Sc4Se3S (No. 166), spin-orbit: if heavy
functional: r2SCAN with the coupling to phonons
Sommerfeld coefficient γ (r2SCAN, SOC-corrected where applicable): 15.91 mJ/(mol K²)

Th2PbC (No. 166)
functional: Eliashberg theory (on r2SCAN's linear response, with PBEsol's spin-orbit correction)
Sommerfeld coefficient γ (r2SCAN, SOC-corrected where applicable): 9.53 mJ/(mol K²)
anisotropic Eliashberg T_c (r2SCAN, with any spin-orbit correction): 3.5 K
λ_ep: 0.79
superconducting T_c within the isotropic approximation to Eliashberg theory: 3.0 K
clean-limit London penetration depth (r2SCAN, with any spin-orbit correction): 64 nm
coherence length ξ of the defect-free superconductor from r2SCAN, with any correction for spin-orbit interaction: 133 nm

Nb3Bi (Pm-3n)
functional: Eliashberg theory (on r2SCAN's linear response, with PBEsol's spin-orbit correction)
Sommerfeld coefficient γ (r2SCAN, SOC-corrected where applicable): 5.17 mJ/(mol K²)
anisotropic Eliashberg T_c (r2SCAN, with any spin-orbit correction): 1.5 K
λ_ep: 0.509
superconducting critical temperature T_c (isotropic Migdal–Eliashberg, r2SCAN, with any spin–orbit coupling correction): 1.5 K
clean-limit London penetration depth (r2SCAN, with any spin-orbit correction): 121 nm
coherence length ξ of the defect-free superconductor from r2SCAN, with any correction for spin-orbit interaction: 170 nm

YZrB4 (No. 191), spin-orbit: if heavy
functional: r2SCAN with the coupling to phonons
Sommerfeld coefficient γ (r2SCAN, SOC-corrected where applicable): 4.09 mJ/(mol K²)

Sc5NbN4 (C2/m)
functional: r2SCAN with the coupling to phonons
Sommerfeld coefficient γ (r2SCAN, SOC-corrected where applicable): 7.42 mJ/(mol K²)